r²SCAN predicts that intermetallic LaZnGa6 [P4/mmm, no. 123] has an a-axis resistivity at 300 K of 12 μΩ·cm and a resistivity parallel to c at 300 K of 59 μΩ·cm.
PBEsol predicts that CaMn2Ge2 [I4/mmm] has an a-axis resistivity at 300 K of 71 μΩ·cm and a resistivity parallel to c at 300 K of 100 μΩ·cm.
r²SCAN gives intermetallic LuCuIn [P-62m, no. 189] an a-axis resistivity at 300 K of 38 μΩ·cm and a resistivity parallel to c at 300 K of 12 μΩ·cm.
r²SCAN gives Zr10Ga6C [P-31m] an a-axis resistivity at 300 K of 240 μΩ·cm and a resistivity parallel to c at 300 K of 76 μΩ·cm.